Simulation summary

cubic Hg3Se2F2 [No. 199] was studied in r2SCAN meta-GGA, where its Hg 5d orbital occupancy per atom equals 9.9, its centroid of the occupied Hg 5d PDOS (E_VBM = 0) equals -5.21 eV, its Se 4p orbital occupancy per atom equals 4.6, its centroid of the occupied Se 4p PDOS (E_VBM = 0) equals -1.84 eV, its F 2p orbital occupancy per atom equals 5.8 and its centroid of the occupied F 2p PDOS (E_VBM = 0) equals -1.48 eV.

orthorhombic Na3Al2(PO4)2F3 [No. 36] was studied in r2SCAN meta-GGA, where its F 2p orbital occupancy per atom equals 5.7 and its centroid of the occupied F 2p PDOS (E_VBM = 0) equals -3.90 eV.

tetragonal Ba2Au4GeSb3 [No. 115] was studied in r2SCAN+rVV10, where its Ge 4p orbital occupancy per atom equals 3.0, its occupied Ge 4p band centre relative to E_F equals -2.98 eV, its Sb 5s orbital occupancy per atom equals 1.8, its occupied Sb 5s band centre relative to E_F equals -9.69 eV, its Sb 5p orbital occupancy per atom equals 3.9 and its occupied Sb 5p band centre relative to E_F equals -3.37 eV.

hexagonal Ba2Ag3Sn6 [No. 189] was studied in r2SCAN meta-GGA, where its Ba 5p orbital occupancy per atom equals 6.0, its occupied Ba 5p band centre relative to E_F equals -14.10 eV, its Ag 4d orbital occupancy per atom equals 9.8, its occupied Ag 4d band centre relative to E_F equals -5.37 eV, its Sn 5s orbital occupancy per atom equals 1.6 and its occupied Sn 5s band centre relative to E_F equals -7.22 eV.